Calculated properties

At the DFT-r2SCAN level, tetragonal ordered Mg0.5Zn0.5Au in P4/mmm shows a wavelength of the reflectance dip of 620 nm and a dip reflectivity R_dip of 77 %.
According to DFT-r2SCAN, hexagonal YCu2Ga in P6_3/mmc has a wavelength of the reflectance dip of 680 nm and a dip reflectivity R_dip of 33 %.
At the DFT-r2SCAN level, hexagonal YIr6Ge3Si in P-6m2 shows a wavelength of the reflectance dip of 460 nm and a dip reflectivity R_dip of 45 %.
According to DFT-r2SCAN, CaHfRh in P4/nmm has a wavelength of the reflectance dip of 520 nm and a dip reflectivity R_dip of 38 %.
At the DFT-r2SCAN level, tetragonal ordered Hf0.75Zr0.25Pt3 in P4/mmm shows a wavelength of the reflectance dip of 530 nm and a dip reflectivity R_dip of 52 %.
According to DFT-r2SCAN, tetragonal CaMgRh2Ge2 in P4mm has a wavelength of the reflectance dip of 420 nm and a dip reflectivity R_dip of 41 %.
According to DFT-r2SCAN, tetragonal UAl2Si in P4/mmm has a wavelength of the reflectance dip of 420 nm and a dip reflectivity R_dip of 50 %.
At the r²SCAN+rVV10 level, orthorhombic BaSr2Ir in Cmcm shows a wavelength of the reflectance dip of 480 nm and a dip reflectivity R_dip of 42 %.
According to DFT-r2SCAN, YMg2Rh2 in P4/mbm has a wavelength of the reflectance dip of 730 nm and a dip reflectivity R_dip of 48 %.
According to DFT-r2SCAN, YFeRh4Ga2 in P4/mmm has a wavelength of the reflectance dip of 510 nm and a dip reflectivity R_dip of 51 %.
According to DFT-r2SCAN, Mg2PdAu4Zn in P4/mmm has a wavelength of the reflectance dip of 500 nm and a dip reflectivity R_dip of 61 %.
According to DFT-r2SCAN, orthorhombic ScSn in Cmcm has a wavelength of the reflectance dip of 540 nm and a dip reflectivity R_dip of 40 %.